First-principles data

SrMg8Pd4 (No. 139) by DFT (r2SCAN) => minimum Mg–Pd interatomic distance 2.77 angstrom, minimum Sr–Mg interatomic distance 3.21 angstrom
CdBr2·2H2O (C2/m) by r²SCAN+rVV10 => minimum O–H interatomic distance 0.97 angstrom, minimum Cd–O interatomic distance 2.29 angstrom, minimum H–Br interatomic distance 2.40 angstrom
TaVP (Pnma) by DFT (r2SCAN) => minimum V–P interatomic distance 2.36 angstrom, minimum Ta–P interatomic distance 2.56 angstrom
La2RhS (Cmcm) by r²SCAN+rVV10 => minimum La–S interatomic distance 2.90 angstrom, minimum La–Rh interatomic distance 2.93 angstrom
Ga2Se2S (Cc) by DFT (r2SCAN) => minimum Ga–S interatomic distance 2.21 angstrom, minimum Ga–Se interatomic distance 2.44 angstrom
K5Ti3F14 (No. 128) by r²SCAN+U => minimum Ti–F interatomic distance 1.93 angstrom, minimum K–F interatomic distance 2.57 angstrom
CaHPO3·H2O (No. 14) by r²SCAN+rVV10 => minimum H–O interatomic distance 0.98 angstrom, minimum H–P interatomic distance 1.40 angstrom, minimum P–O interatomic distance 1.52 angstrom, minimum Ca–O interatomic distance 2.30 angstrom
C18H18N6O12 (No. 2) by r²SCAN+rVV10 => minimum H–N interatomic distance 1.05 angstrom, minimum C–H interatomic distance 1.08 angstrom, minimum O–N interatomic distance 1.22 angstrom, minimum C–O interatomic distance 1.26 angstrom, first-neighbor distance r(C–C) 1.38 angstrom
SrLaAlO4 (No. 107) by DFT (r2SCAN) => minimum Al–O interatomic distance 1.89 angstrom, minimum La–O interatomic distance 2.45 angstrom, minimum Sr–O interatomic distance 2.47 angstrom
CsKCeS3 (No. 15) by r²SCAN+rVV10 => minimum Ce–S interatomic distance 2.53 angstrom, minimum K–S interatomic distance 3.04 angstrom, minimum Cs–S interatomic distance 3.70 angstrom
Mg2ScNb3N6 (No. 12) by DFT (r2SCAN) => minimum Nb–N interatomic distance 2.13 angstrom, minimum Mg–N interatomic distance 2.19 angstrom, minimum Sc–N interatomic distance 2.21 angstrom
PbHgIn2I4 (No. 12) by r²SCAN+rVV10 => minimum Pb–I interatomic distance 3.20 angstrom, minimum Hg–In interatomic distance 3.23 angstrom
ScHfGa2 (P4/mmm) by DFT (r2SCAN) => minimum Hf–Ga interatomic distance 2.92 angstrom, minimum Sc–Ga interatomic distance 2.94 angstrom
La4PdAg (No. 124) by DFT (r2SCAN) => minimum La–Pd interatomic distance 3.15 angstrom, first-neighbor distance r(Ag–Ag) 3.28 angstrom
TbAu2In (Fm-3m) by DFT (r2SCAN) => minimum Au–In interatomic distance 3.01 angstrom, minimum Tb–Au interatomic distance 3.01 angstrom
SmPt2Si2 (No. 129) by DFT (r2SCAN) => minimum Pt–Si interatomic distance 2.41 angstrom, minimum Sm–Si interatomic distance 3.20 angstrom
RuZnSb6 (C2/m) by r²SCAN+rVV10 => minimum Ru–Sb interatomic distance 2.61 angstrom, minimum Zn–Sb interatomic distance 2.73 angstrom
LiCeBi2 (No. 129) by r²SCAN+rVV10 => minimum Li–Bi interatomic distance 2.86 angstrom, first-neighbor distance r(Bi–Bi) 3.18 angstrom, minimum Ce–Bi interatomic distance 3.35 angstrom
Ga2Te2ICl (No. 8) by r²SCAN+rVV10 => minimum Ga–Cl interatomic distance 2.16 angstrom, minimum Ga–I interatomic distance 2.50 angstrom, minimum Ga–Te interatomic distance 2.65 angstrom
Pd3S2 (No. 155) by DFT (r2SCAN) => minimum Pd–S interatomic distance 2.43 angstrom
FeCu4Au5 (P4/mmm) by DFT (r2SCAN) => minimum Cu–Au interatomic distance 2.70 angstrom, minimum Fe–Au interatomic distance 2.75 angstrom
Ni2PaRuO8 (No. 65) by r²SCAN+U => minimum Ru–O interatomic distance 1.84 angstrom, minimum Ni–O interatomic distance 1.98 angstrom, minimum Pa–O interatomic distance 2.01 angstrom
Li2Y2PaSe6 (No. 12) by r²SCAN+rVV10 => minimum Li–Se interatomic distance 2.82 angstrom, minimum Pa–Se interatomic distance 2.84 angstrom, minimum Y–Se interatomic distance 2.85 angstrom
SrPtAuBi2 (No. 11) by r²SCAN+rVV10 => minimum Au–Bi interatomic distance 2.76 angstrom, minimum Pt–Bi interatomic distance 2.78 angstrom, minimum Sr–Pt interatomic distance 3.17 angstrom
2H-LiNbS2 (No. 194) by DFT (r2SCAN) => minimum Nb–S interatomic distance 2.50 angstrom, minimum Li–S interatomic distance 2.55 angstrom
K4AsH (No. 15) by r²SCAN+rVV10 => minimum K–H interatomic distance 2.86 angstrom, minimum K–As interatomic distance 3.26 angstrom
V12GaAs3 (No. 47) by DFT (r2SCAN) => first-neighbor distance r(V–V) 2.34 angstrom, minimum V–As interatomic distance 2.62 angstrom, minimum V–Ga interatomic distance 2.64 angstrom
Ba4Zn3Ga (No. 25) by DFT (r2SCAN) => first-neighbor distance r(Zn–Zn) 2.47 angstrom, minimum Zn–Ga interatomic distance 2.48 angstrom, minimum Ba–Zn interatomic distance 3.42 angstrom
SrBe2Si2O7 (No. 31) by DFT (r2SCAN) => minimum Be–O interatomic distance 1.60 angstrom, minimum Si–O interatomic distance 1.61 angstrom, minimum Sr–O interatomic distance 2.62 angstrom
AgCdF4 (I4/mcm) by DFT (r2SCAN) => minimum Ag–F interatomic distance 2.10 angstrom, minimum Cd–F interatomic distance 2.33 angstrom
VMn2NiP2 (Pmc21) by DFT (r2SCAN) => minimum Ni–P interatomic distance 2.20 angstrom, minimum Mn–P interatomic distance 2.28 angstrom, minimum V–P interatomic distance 2.44 angstrom
olivine Mn2GeS4 by DFT (r2SCAN) => minimum Ge–S interatomic distance 2.19 angstrom, minimum Mn–S interatomic distance 2.51 angstrom